First-principles data

Crystal  Symmetry  Case  Functional  Remark  Result
orthorhombic Al$_{3}$Ga$_{2}$La$_{3}$  Cmcm, no. 63  -  r²SCAN  -  lightness (L*) 76; a* 1; b* 0.00; CIELAB chroma 1
trigonal Zr$_{3}$HfC$_{2}$Se$_{2}$  P3m1, no. 156  -  r²SCAN  -  elastic constant C$_{11}$ 290 GPa; elastic constant C$_{12}$ 84.1 GPa; elastic constant C$_{13}$ 97.4 GPa; elastic constant C$_{33}$ 313 GPa; elastic constant C$_{44}$ 130 GPa; elastic constant C$_{14}$ 1.1 GPa
triclinic C$_{14}$H$_{11}$ClN$_{4}$O$_{2}$S  P-1, no. 2  -  r2SCAN+rVV10  -  electron occupation of the 2p subshell per carbon atom 2.7; carbon 2p band centre (filled states only, valence band top at zero) -5.25 eV; electron occupation of the 1s subshell per hydrogen atom 0.6; hydrogen 1s band centre (filled states only, valence band top at zero) -6.49 eV; electron occupation of the 2p subshell per oxygen atom 4.8; oxygen 2p band centre (filled states only, valence band top at zero) -4.24 eV
orthorhombic CuNiAgHf  Pmmm, no. 47  -  HSE06  -  average DOS within approximately ±0.2 eV of the Fermi level 0.419 states/eV per atom; Fermi velocity averaged over the Fermi surface 6.100 10⁵ m/s
Mn6Sn2CN  P4/mmm  -  r²SCAN  -  abs. cross section per particle volume (small sphere in water, 400–700 nm) 17 μm²/μm³; abs. cross section per particle volume (small sphere in water, 700–1350 nm) 5.6 μm²/μm³
Co2PdSn4  R-3m  +2.25% biaxial strain in the (0001) plane  r²SCAN  -  minimum optical phonon frequency ω$_{min}$ at the Γ point (imaginary modes negative) 86.12 cm-1
monoclinic MnHgBr$_{3}$  C2/m, no. 12  -  r2SCAN+U+rVV10  -  total magnetic moment per atom 0.00 μB per atom
C7H16F3NO3S  P-1  -  r2SCAN+rVV10  -  K/G 2.16; longitudinal sound velocity 3.34 km s⁻¹; S-wave velocity V$_{S}$ 1.79 km s⁻¹; average sound velocity 2.00 km s⁻¹; characteristic Debye temperature Θ 284 K; κ$_{min}$ 0.88 W/(m·K)
monoclinic Tl$_{4}$Rb$_{3}$Cl$_{8}$  C2/m, no. 12  -  r2SCAN+rVV10  -  m*$_{DOS}$ (electrons) 6.0 m_e; N$_{C}$ (300 K) 3.7e+20 per cm³; separation between the lowest conduction band and the next one of the same spin 2.74 eV; valence-band hole effective mass 17 m_e; density of states effective mass of holes 7.7 m_e; N$_{V}$ (300 K) 5.3e+20 per cm³
Ca2Ni3RhSi4  P-4m2  -  r²SCAN  -  maximum ρλ over the transport axes 39.4 ×10⁻¹⁶ Ω m²
orthorhombic Au$_{2}$AgBa$_{8}$N  Cmmm, no. 65  -  r²SCAN  -  cell volume per atom 44.6 Å3/atom
orthorhombic CuY$_{3}$S$_{2}$  Immm, no. 71  -  r²SCAN  -  magnetic polarization J 0.030 T; spin polarization at E$_{F}$ -16 %
ZrRhPdSn  F-43m  -  r²SCAN  -  Drude plasma energy ħΩ_p 3.74 eV; rms electron group velocity at E$_{F}$ 3.86 ×10⁵ m/s; product of resistivity and mean free path 14.1 ×10⁻¹⁶ Ω m²
orthorhombic Ca$_{2}$Ge (100)/tetragonal SnO$_{2}$ (110) interface  -  -  r2SCAN+rVV10  -  ideal work of separation (W$_{sep}$) 1.84 J m⁻²; shortest distance across the interface 2.22 Å; interface dipole potential step ΔV -3.26 eV
NaSc(SO4)2  C2/m  -  r²SCAN  -  convex hull distance ΔE$_{hull}$ 1 meV per atom; cohesion energy 4.98 eV per atom; density 2.75 g/cm^3
orthorhombic Au$_{2}$BaP$_{4}$  Fddd, no. 70  -  PBEsol  -  minimum optical phonon frequency ω$_{min}$ at the Γ point (imaginary modes negative) 16.82 cm-1
rhombohedral SrCs$_{6}$Cl$_{8}$  R-3, no. 148  -  r2SCAN+rVV10  -  avg. Bader vol. (Cs) 37.5 Å^3; avg. Bader vol. (Sr) 18.5 Å^3; avg. Bader vol. (Cl) 36.5 Å^3
rhombohedral Sc$_{2}$PbS$_{4}$  R-3m, no. 166  -  HLE17  -  hole effective mass (harmonic mean over directions) 1.135 m_e
a-Hf$_{0.54}$Ti$_{0.22}$Ta$_{0.13}$Zr$_{0.11}$O$_{2.06}$  -  -  r2SCAN+rVV10  a learned potential made the glass  mean Born charge of Hf 5.17 e; mean Born charge of O -2.51 e; mean Born charge of Ta 5.95 e; mean Born charge of Ti 4.87 e; mean Born charge of Zr 5.29 e
monoclinic AlSiP  Cm, no. 8  -  AFQMC  -  cohesion energy 4.415 eV per atom
monoclinic Ga$_{2}$CaI$_{8}$  C2/m, no. 12  -  r2SCAN shifted to the HSE06 gap+SOC  -  RI (long-wavelength limit) 2.00; ε$_{inf}$ 4.01; refractive index at 589 nm 2.09; birefringence in the long-wavelength limit 0.057; Δn at 589 nm 0.066; reciprocal dispersive power 14
KFePdF6  P312  -  r2SCAN+U  -  magnetic polarization J 0.24 T
rhombohedral NiCu$_{2}$Ir$_{5}$  R-3m, no. 166  -  r²SCAN  -  average DOS within approximately ±0.2 eV of the Fermi level 1.254 states/eV per atom
SbAsTeSe2  R3m  holes  HSE06+SOC  -  maximum S²σ/τ at 300 K 22 ×10¹⁰ W/(m K² s); maximum S²σ/τ at 600 K 51 ×10¹⁰ W/(m K² s)